Computed values

Ti2Co12P7 in P-6, No. 174
functional: PBEsol
total magnetic moment: 4.76 μB/formula unit

PrPtSi in I41md, No. 109
functional: PBE
remark: 4f moments left out
total magnetic moment: 0.00 μB/formula unit

Ra2LuNbO6 in R-3m
functional: r²SCAN
total magnetic moment: 0.00 μB/formula unit

LiTiIrSi in F-43m
functional: r²SCAN
total magnetic moment: 0.00 μB/formula unit

K2Pd3Te4 in Fmmm
functional: r2SCAN+rVV10
total magnetic moment: 0.00 μB/formula unit

KSb(BO3)2 in R-3, No. 148
functional: r²SCAN
total magnetic moment: 0.00 μB/formula unit

HgZn2Al2 in Immm, No. 71
functional: r2SCAN+rVV10
total magnetic moment: 0.00 μB/formula unit

KNaBa4Ir2O12 in P-1, No. 2
functional: r²SCAN
total magnetic moment: 0.00 μB/formula unit

Cs2Ba2NpO6 in C2/m, No. 12
functional: r²SCAN
total magnetic moment: 1.00 μB/formula unit

Ba2MoO5 in I4cm, No. 108
functional: r²SCAN
total magnetic moment: 0.00 μB/formula unit

CuFeSe2 in P-42m
functional: revPBE+D3
remark: D3 may have made this false; in its own antiferromagnetic order
total magnetic moment: 0.00 μB/formula unit

RbAgScCl6 in C2, No. 5
functional: r2SCAN+rVV10
total magnetic moment: 1.00 μB/formula unit

Ba2MnO4 in Pnma
functional: r²SCAN
total magnetic moment: 0.00 μB/formula unit

AlZrMoS5 in R-3m, No. 166
functional: r2SCAN+rVV10
total magnetic moment: 0.12 μB/formula unit

Rb2HfIrO6 in Fm-3m, No. 225
functional: r²SCAN
total magnetic moment: 0.00 μB/formula unit

molybdenum trioxide in P-1, No. 2
functional: r2SCANh
total magnetic moment: 0.00 μB/formula unit